[r2SCAN] Ba2Ca2Ni3C5 (C2/m): electric field gradient (EFG) Vzz at barium nuclei = -11.9 ×10²¹ V/m², asymmetry parameter η of the Ba EFG tensor = 0.15, Ba NQCC (absolute value) = 67.8 MHz, maximum barium nuclear quadrupole resonance (NQR) frequency = 34.0 MHz, electric field gradient (EFG) Vzz at calcium nuclei = -3.89 ×10²¹ V/m², asymmetry parameter η of the Ca EFG tensor = 0.73
[r2SCAN] Sr2MgPd4Ge3 (P-4m2): density of states at the Fermi level = 0.52 per eV per atom
[PBEsol] Pb3Nb2TiO9 (P-3m1): lowest zone-center optical phonon frequency (negative if imaginary) = -27.52 cm-1
[r2SCAN] Y2Pd5Ag (I4/mmm): mean Bader charge on yttrium atoms = 1.73 e, mean Bader charge on palladium atoms = -0.63 e, mean Bader charge on silver atoms = -0.31 e
[LDA+U] Mg5S2SeTe2 (Cm): conduction-band effective mass = 0.19 m0
[PBEsol+SOC] anti-rutile dititanium nitride, cerium on the titanium site, 25% Ce: average DOS within approximately ±0.4 eV of the Fermi level = 1.192 states/eV per atom
[r2SCAN] Si (111) covered by CoSi, with interfacial Pd: interface energy E_int = 1.21 J/m^2
[r2SCAN+U] Na2MnGaF7 (P3_121): Curie–Weiss temperature = -20 K
[r2SCAN] magnesium tetrahydridoborate (F222): energy separation between the two highest valence bands = 0.16 eV
[r2SCAN+rVV10 with HSE06 band edges] LiTlHPO3 (C2), chlorine on the oxygen site, site 4c at 0.15 0.56 0.59: (−/+) CTL above the VBM = 3.21 eV, (−/+) CTL below the CBM = 1.93 eV
[r2SCAN] Y2RuIr3Ga4 (P-4m2) (remark: metallic, and in good metals electrons carry most of the heat): B/G ratio = 6.05, vl = 4.12 km s⁻¹, shear-wave speed cs = 1.52 km s⁻¹, average sound speed v_avg = 1.72 km s⁻¹, θD = 196 K, minimum lattice contribution to the thermal conductivity = 0.58 W/m·K
[r2SCAN] Pt3Bi2Se2 (I2_13): bulk elastic modulus = 78 GPa
[PBEsol+SOC] dysprosium oxide fluoride (R-3m): average DOS within approximately ±0.2 eV of the Fermi level = 2.339 states/eV per atom, highest spin magnetic moment among all atomic sites = 4.754 μB, maximum absolute m_orb over all atomic sites = 2.636 μB
[r2SCAN] Sc3Ir2PdSn3 (P-62m): superconducting Tc for a Coulomb pseudopotential of 0.10 = 0.00 K, superconducting Tc for a Coulomb pseudopotential of 0.16 = 0.00 K
[r2SCAN+rVV10] SrAcAgTe3 (P21/m): ⟨V_Bader⟩(Ag) = 22.3 Å3, ⟨V_Bader⟩(Sr) = 21.1 Å3, ⟨V_Bader⟩(Ac) = 26.8 Å3, ⟨V_Bader⟩(Te) = 47.1 Å3
[r2SCAN] K3TaSeTe3 (R3m): theoretical widest band gap in the vicinity of the Fermi level = 1.615 eV, theoretical E_LUMO − E_HOMO = 1.615 eV